Simulation summary

With r2SCAN+U, we obtain for CoMn₂Ti₃(PO₄)₆ [P1, #1] a distance to the next valence band of its spin of 0.22 eV and a distance to the valence top of the other spin of 0.66 eV.
Calculations on Li₃Sc₃ZrS₈ [R-3m, #166] with r2SCAN meta-GGA yield a mean electron mass of 0.75 electron masses.
With DFT (PBEsol), we obtain for PbZnSnS₃ [P3m1, #156] (using the PbCdSnS₃ cell parameters) a calculated band gap of 0.36 eV.
Calculations on BiCrBPTe₆ [P2₁, #4] with r2SCAN+rVV10 yield an energy of formation of -0.16 eV per atom.
Calculations on TaGaAs [P4/nmm, #129] with r2SCAN meta-GGA yield a volume of 16.9 Å³ per atom.
With r2SCAN+rVV10, we obtain for SrRhSi [P4/nmm] an elastic constant (C11) of 141 GPa, an elastic constant (C12) of 52.0 GPa, an elastic constant (C13) of 19.7 GPa, an elastic constant (C33) of 31.1 GPa, an elastic constant (C44) of 23.3 GPa and an elastic constant (C66) of 77.2 GPa.
Calculations on a neutral Mo-on-Ti antisite in TiMo7 [R-3m] (32-atom cell) with r2SCAN meta-GGA yield a mean outward shift of the defect site's first shell of neighbours of -0.018 Å and a largest shift of a host atom of 0.026 Å.
With SevenNet-l3i5 (machine-learned potential), we obtain for a TlHgCl₃(100) slab [Pnma, #62] (9.1 Å thick layer) a surface energy of 0.11 J/m².
Calculations on Ni₂InGeO₆ [P1, #1] with r2SCAN+U yield an electron mass (at 6° from c) of 2.1 m_e, an electron mass (at 12° from a) of 6.1 m_e and an electron mass (at 10° from the normal to the ac plane) of 30 m_e.
With B3LYP, we obtain for otavite (cadmium(II) carbonate) a calculated least direct gap of 5.71 eV.
With r2SCAN+U, we obtain for TlRa2Cu2CmO7 [Pmm2] a net moment of 0.00 μB per formula unit.
With r2SCAN meta-GGA, we obtain for a RuIrPdPt(100) slab [P4mm, #99] (half a plane of RuPd termination above IrPt) an outer atoms move out from slab middle (Ru) of -0.19 Å and an outer atoms move out from slab middle (Pd) of -0.10 Å.